{"compound": "C12H20MgN2", "space_group": "P-1, No. 2", "method": "r²SCAN+rVV10", "first-neighbor distance r(H–C) [Å]": 1.08, "first-neighbor distance r(N–C) [Å]": 1.30, "nearest-neighbour spacing d(C–C) [Å]": 1.39, "first-neighbor distance r(N–Mg) [Å]": 2.11}
{"compound": "Y3PoI7", "space_group": "P3m1", "method": "r²SCAN+rVV10", "Vzz at the Y nucleus [×10²¹ V/m²]": 0.66, "EFG asymmetry (Y)": 0.15, "Vzz at the Po nucleus [×10²¹ V/m²]": 10.7, "EFG asymmetry (Po)": 0.00}
{"compound": "Zr4CoPt", "space_group": "I422", "method": "r2SCAN", "cell volume per atom [Å³ per atom]": 19.4}
{"compound": "CaMg3Al8", "space_group": "P3m1, No. 156", "method": "r2SCAN", "ratio of absorption cross-section to particle volume for a small sphere suspended in water at wavelengths of 400 to 700 nm [μm²/μm³]": 7.4, "ratio of absorption cross-section to particle volume for a small sphere suspended in water at wavelengths of 700 to 1350 nm [μm²/μm³]": 2.0}
{"compound": "Ho(TeO3)Cl", "space_group": "Pnma, No. 62", "method": "r2SCAN", "rms vibrational amplitude of Ho in the a direction at 298 K [Å]": 0.103, "rms displacement of Ho along the b axis at 298 K [Å]": 0.080, "√⟨u_c²⟩ of Ho at 298 K [Å]": 0.082, "rms vibrational amplitude of Te in the a direction at 298 K [Å]": 0.094, "rms displacement of Te along the b axis at 298 K [Å]": 0.107, "√⟨u_c²⟩ of Te at 298 K [Å]": 0.097}
{"compound": "C24H46Cl2P2Pd", "space_group": "P-1, No. 2", "method": "r²SCAN+rVV10", "Pd 4d orbital occupancy per atom": 9.0, "band center ε_4d − E_VBM of occupied Pd states [eV]": -1.63, "C 2p orbital occupancy per atom": 3.3, "P 3p orbital occupancy per atom": 2.9, "H 1s orbital occupancy per atom": 0.7, "band center ε_1s − E_VBM of occupied H states [eV]": -4.65}
{"compound": "wurtz-stannite Ag2HgGeS4", "space_group": "Pmn21", "method": "HSE06", "calculated bandgap energy [eV]": 1.37}
{"compound": "DyCuCd", "space_group": "P-62m", "method": "r2SCAN", "energy of the highest-frequency phonon mode [meV]": 24}
{"compound": "Ni8Pt2Sb", "space_group": "C2/m, No. 12", "method": "r2SCAN", "resistivity × MFP, worst axis [×10⁻¹⁶ Ω m²]": 12.7, "current spin polarisation P [%]": 63}
{"compound": "Tl2PrScTe4", "space_group": "P2/m, No. 10", "method": "r²SCAN+rVV10", "cell volume per atom [Å³ per atom]": 33.8}
{"compound": "ZnGa2Sn", "space_group": "Cmcm, No. 63", "method": "r2SCAN", "calculated Eg (with SOC) [eV]": 0.00}
{"compound": "Se substituting for Ge at the NiGe(101)/Ge(111) interface", "system": "sheet concentration of 1.79×10¹⁴ atoms/cm²", "method": "r2SCAN", "remark": "an idealized interface; this method failed its lab check", "energy difference ΔE (Ge site in the bulk-like region of NiGe minus main interfacial site) [eV]": 1.46}